Task: estimate the AFQMC on the volume (with the RPA's size correction) result for YAl2N3 (Cmc21).
Answer: bulk modulus by AFQMC 166 GPa, volume by AFQMC 12.49 Å³ per atom and correction by AFQMC to the volume 0.6 %

Task: estimate the AFQMC on the volume (with the RPA's size correction) result for Ba4AlSbO8 (Cmmm).
Answer: bulk modulus by AFQMC 111.3 GPa, volume by AFQMC 15.22 Å³ per atom and correction by AFQMC to the volume -0.8 %